First-principles data

We ran DFT (r2SCAN) on B4 MgO (at 600 kelvin) and found that its lattice thermal conductivity within one 100 nm grain (a) is 32 W/(m K), its lattice thermal conductivity within one 100 nm grain (b) is 32 W/(m K) and its lattice thermal conductivity within one 100 nm grain (c) is 44 W/(m K).
We ran DFT (LDA) on the KZnP (11-20) surface (P63/mmc) (slab thickness = 6.1 Å) and found that its calculated smallest direct gap is 0.982 eV.
We ran DFT (r2SCAN) on BaPtIn2 (Cmcm) and found that its width of hyperbolic range is 0.00 eV and its mean interband ε2 from 800 to 2500 nm is 31.
When SrNi2BiSb (P21/m) is calculated with DFT (r2SCAN), the states at the Fermi level is 0.55 per eV per atom.
When BiZn2VO6 (P-1) is calculated with DFT (r2SCAN), the mean phonon frequency (Bi) is 106 cm-1, the mean phonon frequency (Zn) is 172 cm-1, the mean phonon frequency (V) is 416 cm-1 and the mean phonon frequency (O) is 418 cm-1.
We ran DFT (r2SCAN) on the H-B pair (H_{i}–B_{Al}) in AlN and found that its binding energy (positive if they attract) (B_Al(0) + H_i(+1) → B_Al–H_i(+1)) is 1.56 eV and its binding energy (positive if they attract) (B_Al(0) + H_i(-1) → B_Al–H_i(-1)) is 0.13 eV.
When ordered TaW4.5Mo0.5 (P-3m1) is calculated with EAM (force field), the elastic constant C44 is 133.5 GPa, the Poisson's ratio (Hill average) is 0.293, the longitudinal speed of sound in a polycrystal is 5.079 km/s, the transverse speed of sound in a polycrystal is 2.749 km/s and the elastic Debye temperature is 361.4 K.
We ran DFT (r2SCAN) on HfPt9In2 (P4/mmm) and found that its elastic constant (C11) is 311 GPa, its elastic constant (C12) is 183 GPa, its elastic constant (C13) is 186 GPa, its elastic constant (C33) is 306 GPa, its elastic constant (C44) is 96.2 GPa and its elastic constant (C66) is 99.8 GPa.
We ran HSE06 with spin–orbit coupling on hole carriers in BaZr2O5 (C2/m) and found that its highest power factor over relaxation time (300 K) is 4.8 ×10¹⁰ W/(m K² s), its highest power factor over relaxation time (600 K) is 7.3 ×10¹⁰ W/(m K² s) and its highest power factor over relaxation time (900 K) is 10 ×10¹⁰ W/(m K² s).
When La4FeSb2S10 (Pbcm) is calculated with r2SCAN+rVV10, the spin moment of Fe is 3.17 μB.
We ran DFT (r2SCAN) on YRh3Si7 (R-3c) and found that its width of hyperbolic range is 0.00 eV and its mean interband ε2 from 800 to 2500 nm is 16.
When Dy2O3 (R-3c) is calculated with DFT (r2SCAN), the distance to the next valence band is 0.01 eV.
We ran DFT (r2SCAN) on CuZn2InSe4 (I-42m) and found that its field gradient Vzz (Cu) is -0.056 ×10²¹ V/m², its field gradient's asymmetry (Cu) is 0.00, its quadrupole coupling size (Cu) is 0.300 MHz, its highest NQR line (Cu) is 0.150 MHz, its field gradient Vzz (Zn) is 0.46 ×10²¹ V/m² and its field gradient's asymmetry (Zn) is 0.00.
We ran r2SCAN+rVV10 on K10O3Br4 (I4/mmm) and found that its energy above hull is 1 meV/atom, its cohesive energy is 2.97 eV/atom and its density is 2.60 g/cm³.
When LiPuO4 (P21/c) is calculated with r2SCAN+U, the energy above hull is 81 meV/atom and the density is 6.75 g/cm³.
When MgFeTi(PO4)3 (R3c) is calculated with r2SCAN+U, the electrons per atom (filled shells, Fe 3d) is 5.6, the band centre from the valence band top (filled shells, Fe 3d) is -5.51 eV, the electrons per atom (filled shells, Ti 3d) is 1.9, the band centre from the valence band top (filled shells, Ti 3d) is -4.08 eV, the electrons per atom (filled shells, P 3p) is 1.0 and the band centre from the valence band top (filled shells, P 3p) is -5.28 eV.